Calculations on the (11-20) surface of CoCu2Al4 in R-3m (5.5 Å film) with DFT (r2SCAN) yield a WF of 4.26 eV.
With DFT (r2SCAN), we obtain for the (210) face of ZnY3N in No. 221 (top layer YZn, then Y2N) a WF of 3.05 eV.